{"compound": "Nb2Se", "space_group": "C2/m", "system": "(100) surface, 6.9 Å film", "method": "vdW-DF-cx", "remark": "doubtful", "N(E) within ~0.2 eV of E_F [states/eV per atom]": 0.641}
{"compound": "tetragonal ZrTaC₂ (zirconium tantalum carbide)", "space_group": "No. 129", "system": "(101)-oriented surface, 9.1 Å film", "method": "HLE17", "N(E) within ~0.2 eV of E_F [states/eV per atom]": 0.270}
{"compound": "hexagonal Ca-Pt-In compound Ca₃Pt₂In₃", "space_group": "No. 189", "method": "DFT-HSE06", "N(E) within ~0.2 eV of E_F [states/eV per atom]": 0.460}
{"compound": "orthorhombic Hf-Pt-Ni-Cu compound HfPtNiCu", "space_group": "No. 47", "method": "DFT-HSE06", "N(E) within ~0.2 eV of E_F [states/eV per atom]": 0.488, "⟨v_F⟩ [10⁵ m/s]": 4.388}
{"compound": "A15 PtMo₃", "space_group": "No. 223", "method": "DFT-r2SCAN", "N(E) within ~0.2 eV of E_F [states/eV per atom]": 0.882}
{"compound": "ScZrRuCu", "space_group": "F-43m", "system": "on the lattice of ScZrRuIr", "method": "revTPSS", "N(E) within ~0.2 eV of E_F [states/eV per atom]": 0.659}
{"compound": "rhombohedral Ti-Al compound Ti₂Al₅", "space_group": "No. 166", "method": "DFT-r2SCAN", "N(E) within ~0.2 eV of E_F [states/eV per atom]": 0.570}
{"compound": "L12 Ir₃Nb", "system": "(311)-oriented surface, 7.0 Å film", "method": "DFT-PBEsol", "N(E) within ~0.2 eV of E_F [states/eV per atom]": 0.995}